Q: What does r²SCAN give for DyYO2(CN2) (P3m1) (remark: 4f levels left out)?
A: The E_above_hull is 0.0 meV per atom and the crystallographic density Dx is 5.53 g/cm3.

Task: estimate the r2SCAN+rVV10 result for Rb3Sc2US6 (C2/m).
Answer: E_above_hull 13 meV per atom, crystal binding energy relative to isolated atoms 4.87 eV/atom, crystallographic density Dx 4.21 g/cm3 and DFT+SOC formation energy -1.913 eV/atom

Task: estimate the r²SCAN result for NaLi2VS4 (I-42m).
Answer: E_above_hull 21 meV per atom, crystal binding energy relative to isolated atoms 3.83 eV/atom and crystallographic density Dx 2.05 g/cm3

Q: What does r²SCAN give for FrRb4Au5 (P4/mmm)?
A: The E_above_hull is 23 meV per atom, the crystallographic density Dx is 7.22 g/cm3 and the DFT+SOC formation energy is -0.242 eV/atom.

Task: estimate the r²SCAN result for BaCu2P2S6 (P-1).
Answer: E_above_hull 77 meV per atom, crystal binding energy relative to isolated atoms 3.87 eV/atom and crystallographic density Dx 3.35 g/cm3

Task: estimate the r2SCAN+rVV10 result for CsRb3Tl2Br6 (C2/m).
Answer: E_above_hull 29 meV per atom, crystal binding energy relative to isolated atoms 3.03 eV/atom, crystallographic density Dx 4.44 g/cm3 and DFT+SOC formation energy -1.594 eV/atom

Task: estimate the r2SCAN+rVV10 result for C13H13BrN2O2 (P2_1).
Answer: E_above_hull 266 meV per atom, crystal binding energy relative to isolated atoms 4.88 eV/atom and crystallographic density Dx 1.71 g/cm3

Q: What does r2SCAN+rVV10 give for MgCdGeCl6 (P4_2nm)?
A: The E_above_hull is 55 meV per atom, the crystal binding energy relative to isolated atoms is 3.16 eV/atom and the crystallographic density Dx is 3.22 g/cm3.

Q: What does r²SCAN give for Na2LiRhCl6 (R3)?
A: The E_above_hull is 19 meV per atom, the crystal binding energy relative to isolated atoms is 3.28 eV/atom and the crystallographic density Dx is 2.59 g/cm3.

Q: What does r²SCAN give for Li2CaTiO4 (I-42m)?
A: The E_above_hull is 25 meV per atom, the crystal binding energy relative to isolated atoms is 5.59 eV/atom and the crystallographic density Dx is 3.10 g/cm3.

Task: estimate the r²SCAN result for Sr2EuPaO6 (C2/m).
Answer: E_above_hull 11 meV per atom, crystal binding energy relative to isolated atoms 6.35 eV/atom, crystallographic density Dx 6.75 g/cm3 and DFT+SOC formation energy -3.448 eV/atom

Task: estimate the r2SCAN+U+rVV10 result for CsBiCuBr6 (P1).
Answer: E_above_hull 53 meV per atom, crystallographic density Dx 4.90 g/cm3 and DFT+SOC formation energy -0.917 eV/atom

Q: What does r2SCAN+U give for ZnFeO(PO4) (Cc)?
A: The E_above_hull is 38 meV per atom and the crystallographic density Dx is 4.17 g/cm3.

Task: estimate the r2SCAN+rVV10 result for C5H7Cl2NO2 (P2_1/c).
Answer: E_above_hull 184 meV per atom, crystal binding energy relative to isolated atoms 4.47 eV/atom and crystallographic density Dx 1.66 g/cm3

Q: What does r2SCAN+rVV10 give for RbHg2I (Cmcm)?
A: The E_above_hull is 90 meV per atom, the crystal binding energy relative to isolated atoms is 1.71 eV/atom, the crystallographic density Dx is 6.83 g/cm3 and the DFT+SOC formation energy is -0.728 eV/atom.

Q: What does r²SCAN give for Na3Ce2YS6 (C2/m)?
A: The E_above_hull is 4 meV per atom, the crystal binding energy relative to isolated atoms is 4.86 eV/atom and the crystallographic density Dx is 3.61 g/cm3.

Task: estimate the r²SCAN result for KCd2RhF8 (P2/m).
Answer: E_above_hull 68 meV per atom, crystal binding energy relative to isolated atoms 3.61 eV/atom and crystallographic density Dx 4.88 g/cm3

Q: What does r²SCAN give for Na4FeH6 (P4/mnc)?
A: The E_above_hull is 27 meV per atom, the crystal binding energy relative to isolated atoms is 2.30 eV/atom and the crystallographic density Dx is 1.88 g/cm3.

Q: What does r2SCAN+rVV10 give for C3H12NNaO8P2 (P-1)?
A: The E_above_hull is 109 meV per atom, the crystal binding energy relative to isolated atoms is 4.32 eV/atom and the crystallographic density Dx is 1.93 g/cm3.

Task: estimate the r²SCAN result for Rh2S3 (R-3c).
Answer: E_above_hull 0.0 meV per atom, crystal binding energy relative to isolated atoms 4.58 eV/atom and crystallographic density Dx 6.14 g/cm3
In the lab, Rh2S3 (Pbcn) shows a cohesive energy of 4.61 eV per atom and a density of 6.4 g/cm³ (298 K).

Q: What does r2SCAN+U give for KFePdF6 (P312)?
A: The E_above_hull is 35 meV per atom and the crystallographic density Dx is 3.55 g/cm3.

Task: estimate the r²SCAN result for UON (Pnma).
Answer: E_above_hull 0.0 meV per atom, crystal binding energy relative to isolated atoms 6.99 eV/atom, crystallographic density Dx 11.6 g/cm3 and DFT+SOC formation energy -2.669 eV/atom

Q: What does r2SCAN+rVV10 give for CsLiPbSe2 (C2/m)?
A: The E_above_hull is 28 meV per atom, the crystal binding energy relative to isolated atoms is 3.27 eV/atom, the crystallographic density Dx is 4.98 g/cm3 and the DFT+SOC formation energy is -1.057 eV/atom.

Q: What does r2SCAN+U give for Eu2NbVO6 (P21/c)?
A: The E_above_hull is 0.0 meV per atom and the crystallographic density Dx is 7.29 g/cm3.